{"compound": "defect-spinel Al2S3", "method": "r2SCAN", "unit cell volume [Å³]": 1489, "number of formula units Z": 16, "volume per atom [Å³]": 18.61}
{"compound": "orthorhombic TiSbO2", "space_group": "No. 36", "method": "r2SCAN+U+rVV10", "cell volume V (96 atoms) [Å³]": 1461, "volume per atom [Å³]": 15.22}
{"compound": "tetragonal KCd2AlS4", "space_group": "No. 121", "method": "PBEsol", "volume of the conventional unit cell (16 atoms) [Å³]": 385.4}
{"compound": "monoclinic Ge2Si3", "space_group": "No. 12", "method": "PBEsol", "cell volume V [Å³]": 423.2, "number of formula units Z": 4}
{"compound": "Ni3Sn-type LaAl3", "space_group": "P63/mmc", "method": "r2SCAN+rVV10", "unit cell volume [Å³]": 177.8, "number of atoms in the cell": 8, "volume per atom [Å³]": 22.23}
{"compound": "NiAs-type TiSe", "method": "MACE-MPA-0 (machine-learned potential)", "volume of the conventional unit cell [Å³]": 69.12, "number of formula units Z": 2, "volume per atom [Å³]": 17.28}
{"compound": "tetragonal BaRu2GeP", "space_group": "No. 107", "method": "PET-OMAD-S (machine-learned potential)", "cell volume [Å³]": 197.9, "number of formula units Z": 2}
{"compound": "TiMn8Ir5", "space_group": "Cmmm", "method": "r2SCAN", "unit cell volume [Å³]": 389.8, "number of formula units Z": 2}
{"compound": "tetragonal GaYN2", "space_group": "No. 115", "method": "WC", "cell volume (4 atoms) [Å³]": 58.71}
{"compound": "SiC", "space_group": "Imm2", "method": "GFN1-xTB (tight binding)", "unit cell volume (12 atoms) [Å³]": 138.0}
{"compound": "trigonal Sr3LuTa7O22", "space_group": "No. 149", "method": "r2SCAN", "unit cell volume (Z = 1) [Å³]": 428.3, "volume per atom [Å³]": 12.98}
{"compound": "monoclinic Ge2TeS", "space_group": "No. 14", "method": "r2SCAN+rVV10", "unit cell volume [Å³]": 402.7, "number of formula units Z": 4}
{"compound": "triclinic Co2Pt3NiAu2", "space_group": "No. 2", "method": "MACE-MPA-0 (machine-learned potential)", "volume of the unit cell (Z = 1) [Å³]": 117.3}
{"compound": "tetragonal Ca2TiRuO6", "space_group": "No. 87", "method": "r2SCAN", "cell volume (Z = 2) [Å³]": 226.6}
{"compound": "orthorhombic TiTaMo6", "space_group": "No. 38", "method": "r2SCAN", "unit cell volume [Å³]": 253.5, "number of formula units Z": 2, "volume per atom [Å³]": 15.84}
{"compound": "TlIn3PAs3", "space_group": "Amm2", "method": "GFN1-xTB (tight binding)", "cell volume [Å³]": 452.9, "number of atoms in the cell": 16}